Calculations on the cesium chromium hydride CsCrH₄ [C2/m] with r2SCAN shifted to the HSE06 gap yield a refractive index n along [010] at λ = 589 nm of 1.86, a refractive index at 589 nm normal to the bc plane of 1.88 and an index of refraction along c at a wavelength of 589 nm of 2.33.
Calculations on YH2Cl [R-3m] with r2SCAN+rVV10 shifted to the HSE06 gap yield an ordinary refractive index at 589 nm of 2.42 and an index of refraction along c at a wavelength of 589 nm of 2.11.
With r2SCAN shifted to the HSE06 gap, we obtain for BaZn2Ti2O7 [Imm2] an index of refraction for a-polarized light (589 nm) of 2.18, a refractive index n along [010] at λ = 589 nm of 2.10 and an index of refraction along c at a wavelength of 589 nm of 2.08.
Calculations on Cd2SnO4 [Pbam] with r2SCAN shifted to the HSE06 gap yield an index of refraction for a-polarized light (589 nm) of 2.15, a refractive index n along [010] at λ = 589 nm of 2.16 and an index of refraction along c at a wavelength of 589 nm of 2.17.
With r2SCAN+rVV10 shifted to the HSE06 gap, we obtain for C₆H₁₁NO₃ [P2₁] a refractive index at 589 nm normal to the bc plane of 1.59, a refractive index n along [010] at λ = 589 nm of 1.61 and an index of refraction along c at a wavelength of 589 nm of 1.65.
With r2SCAN+rVV10 shifted to the HSE06 gap, we obtain for PuC10O2N2H10Cl4 [P-1] a n (λ = 589 nm, E at 54° to a) of 1.69, a n (λ = 589 nm, E at 45° to a) of 1.92 and a refractive index (589 nm, 33° from c) of 1.99.
Calculations on the sodium cobalt fluoride Na₂CoF₄ [Pbam] with r2SCAN+U shifted to the HSE06 gap yield an index of refraction for a-polarized light (589 nm) of 1.42, a refractive index n along [010] at λ = 589 nm of 1.43 and an index of refraction along c at a wavelength of 589 nm of 1.44.
With r2SCAN+U shifted to the HSE06 gap, we obtain for the silver copper nickel fluoride Ag₂CuNiF₆ [P2₁/c] a refractive index (589 nm, 22° from c) of 1.66, a refractive index n along [010] at λ = 589 nm of 1.71 and a n (λ = 589 nm, E at 11° to a) of 1.72.
Calculations on Ag2 Cd1 Ge1 S4 [I4̄2m] with r2SCAN shifted to the HSE06 gap yield an ordinary refractive index at 589 nm of 2.62 and an index of refraction along c at a wavelength of 589 nm of 2.87.
With r2SCAN shifted to the HSE06 gap, we obtain for Np1 O6 Sb1 Tl1 [Imma] an index of refraction for a-polarized light (589 nm) of 2.12, a refractive index n along [010] at λ = 589 nm of 2.16 and an index of refraction along c at a wavelength of 589 nm of 2.12.
With r2SCAN+rVV10 shifted to the HSE06 gap, we obtain for the thallium cerium samarium sulfide Tl₂CeSmS₄ [P2/m] an index of refraction for a-polarized light (589 nm) of 2.49, a refractive index n along [010] at λ = 589 nm of 2.49 and a refractive index at 589 nm normal to the ab plane of 2.50.
Calculations on RaCeO3 [Imma] with r2SCAN shifted to the HSE06 gap+SOC yield an index of refraction for a-polarized light (589 nm) of 2.12, a refractive index n along [010] at λ = 589 nm of 2.12 and an index of refraction along c at a wavelength of 589 nm of 2.13.
With r2SCAN+rVV10 shifted to the HSE06 gap, we obtain for the lead ruthenium chloride Pb₂RuCl₈ [C2/m] a refractive index n along [010] at λ = 589 nm of 1.99, a n (λ = 589 nm, E at 9° to a) of 2.10 and an index of refraction at 589 nm almost perpendicular to the ab-plane of 2.45.
Calculations on the bismuth indium aluminum sulfide BiIn₂AlS₆ [C2/c] with r2SCAN+rVV10 shifted to the HSE06 gap yield a n (λ = 589 nm, E at 36° to a) of 2.71, a refractive index n along [010] at λ = 589 nm of 2.84 and a refractive index (589 nm, 14° from c) of 2.90.
With r2SCAN shifted to the HSE06 gap+SOC, we obtain for As1 Cl1 O2 Pb1 [P2₁2₁2₁] an index of refraction for a-polarized light (589 nm) of 2.17, a refractive index n along [010] at λ = 589 nm of 2.20 and an index of refraction along c at a wavelength of 589 nm of 2.17.
With r2SCAN+U shifted to the HSE06 gap, we obtain for the radium cobalt oxide Ra₃CoO₅ [I4/mcm] an ordinary refractive index at 589 nm of 2.20 and an index of refraction along c at a wavelength of 589 nm of 2.28.
With r2SCAN+rVV10 shifted to the HSE06 gap, we obtain for the francium gold hydride Fr₅AuH₄ [Immm] an index of refraction for a-polarized light (589 nm) of 2.14, a refractive index n along [010] at λ = 589 nm of 2.13 and an index of refraction along c at a wavelength of 589 nm of 2.10.
With r2SCAN shifted to the HSE06 gap, we obtain for NaGa(TeO3)2 [Pbca] an index of refraction for a-polarized light (589 nm) of 2.13, a refractive index n along [010] at λ = 589 nm of 2.01 and an index of refraction along c at a wavelength of 589 nm of 2.09.
With r2SCAN shifted to the HSE06 gap, we obtain for the copper hafnium selenide Cu₂HfSe₃ [C2/m] a n (λ = 589 nm, E at 16° to a) of 3.39, a refractive index n along [010] at λ = 589 nm of 3.45 and a refractive index (589 nm, 22° from c) of 3.66.
With r2SCAN+U shifted to the HSE06 gap, we obtain for the magnesium scandium tungsten oxide Mg₂ScWO₆ [P1] a refractive index (589 nm, 60° from c) of 2.08, an index of refraction at 589 nm along a principal axis tilted 35° from b of 2.12 and a n (λ = 589 nm, E at 20° to a) of 2.18.
Calculations on Br4 Cl3 Se1 Ti3 [P3] with r2SCAN+U+rVV10 shifted to the HSE06 gap yield an ordinary refractive index at 589 nm of 2.46 and an index of refraction along c at a wavelength of 589 nm of 2.21.
With r2SCAN+rVV10 shifted to the HSE06 gap, we obtain for C₁₆H₁₂N₂O [P1̄] a n (λ = 589 nm, E at 22° to a) of 1.62, an index of refraction along c at a wavelength of 589 nm of 1.94 and an index of refraction at 589 nm along a principal axis tilted 17° from b of 2.37.
With r2SCAN+U shifted to the HSE06 gap, we obtain for Cr1 Mg1 O5 Si1 [C2/c] a refractive index n along [010] at λ = 589 nm of 2.08, an index of refraction at 589 nm approximately perpendicular to the bc-plane of 2.35 and a refractive index (589 nm, 10° from c) of 4.08.
With r2SCAN shifted to the HSE06 gap+SOC, we obtain for Bi1 C1 O3 [R3̄m] an ordinary refractive index at 589 nm of 2.50 and an index of refraction along c at a wavelength of 589 nm of 3.21.
Calculations on NaSr2LaS4 [P2/m] with r2SCAN+rVV10 shifted to the HSE06 gap yield a n (λ = 589 nm, E at 44° to a) of 2.24, a refractive index n along [010] at λ = 589 nm of 2.26 and a refractive index (589 nm, 25° from c) of 2.32.
With r2SCAN+U shifted to the HSE06 gap, we obtain for PbFe2(SeO3)4 [P1] an index of refraction at 589 nm along a principal axis tilted 21° from b of 2.02, a refractive index (589 nm, 11° from c) of 2.12 and a n (λ = 589 nm, E at 11° to a) of 2.15.
Calculations on stannite-type Ag₂ZnSnS₄ with r2SCAN shifted to the HSE06 gap yield an ordinary refractive index at 589 nm of 2.58 and an index of refraction along c at a wavelength of 589 nm of 2.95.
With r2SCAN+rVV10 shifted to the HSE06 gap, we obtain for the cesium lithium hafnium telluride Cs₂Li₂HfTe₄ [C222] an index of refraction for a-polarized light (589 nm) of 2.41, a refractive index n along [010] at λ = 589 nm of 2.41 and an index of refraction along c at a wavelength of 589 nm of 2.39.
With r2SCAN+rVV10 shifted to the HSE06 gap, we obtain for C3H4BN2Cl3 [P-1] a refractive index (589 nm, 40° from c) of 1.63, an index of refraction at 589 nm along a principal axis tilted 36° from b of 1.76 and a n (λ = 589 nm, E at 36° to a) of 1.80.
With r2SCAN+rVV10 shifted to the HSE06 gap, we obtain for Au1 Fr1 Po2 [P4/mbm] an ordinary refractive index at 589 nm of 4.81 and an index of refraction along c at a wavelength of 589 nm of 2.33.
Calculations on BaMg2Bi2 [P-3m1] with r2SCAN shifted to the HSE06 gap+SOC yield an ordinary refractive index at 589 nm of 4.21 and an index of refraction along c at a wavelength of 589 nm of 3.71.
With r2SCAN+U shifted to the HSE06 gap, we obtain for Bi3Mn2O7 [Cm] an index of refraction at 589 nm approximately perpendicular to the bc-plane of 2.76, a refractive index n along [010] at λ = 589 nm of 2.49 and a refractive index (589 nm, 8° from c) of 3.74.